With r2SCAN, we obtain for MoZn2 in Fd-3m a net moment of 0.00 μB/formula unit.